Computed values

rev-vdW-DF2 run on Li3PbF6 (space group R3) finished: net magnetic moment = 0.37 μB/formula unit
r2SCAN run on trigonal PbSi2O6 (space group P-31m, trigonal) finished: magnetic moment per formula unit = 0.00 μB
r2SCAN run on monoclinic CaHf3N4 (space group C2/m, monoclinic) finished: total moment μ_tot = 0.00 μB per formula unit
r²SCAN+rVV10 run on rhombohedral RaSnCl6 (space group R-3m, rhombohedral) finished: total magnetic moment = 0.00 μB per formula unit
r2SCAN run on rhombohedral Sc2Ni3Si (space group R-3m, rhombohedral) finished: total spin moment per formula unit = 0.00 μB
PBE run on tetragonal K2Mg4SnSb2 (space group I4/mmm, tetragonal) finished: total spin moment per formula unit = 0.00 μB
HSE06 run on trigonal Co6PtGe4 (space group P3m1, trigonal) (remark: doubtful: this method may have relaxed the cell to another structure than the given one; another spin order may be lower) finished: total spin moment per formula unit = 9.12 μB
r2SCAN run on La2Pt4ZnSi3 (space group P-4m2) finished: total magnetic moment = 0.00 μB/formula unit
r2SCAN run on cubic Rb2Ca2W3O12 (space group P213, cubic) finished: net moment = 0.00 μB/formula unit
LDA run on cubic MoCo (space group Pm-3m, cubic) (remark: another spin order may be lower) finished: net moment per formula unit = 1.53 μB
r²SCAN+rVV10 run on tetragonal MgFeGe (space group P4/nmm, tetragonal) finished: net moment = 2.50 μB/formula unit
r²SCAN+rVV10 run on tetragonal Tl2MnSiS4 (space group I-42m, tetragonal) finished: total spin moment = 0.00 μB per formula unit
HSE06 run on hexagonal boron nitride (BN) (space group P63/mmc, hexagonal) finished: magnetic moment = 0.00 μB/formula unit
HSE06 run on tetragonal GaGeSbO6 (space group P42nm, tetragonal) finished: total spin moment = 0.00 μB/formula unit
PBE+U run on monoclinic Ba2CoSi2O7 finished: total spin moment = 0.00 μB per formula unit
r2SCAN run on monoclinic PaHfSe4 (space group P2/m, monoclinic) (remark: the magnetic order is undecided) finished: total magnetic moment per formula unit = 1.00 μB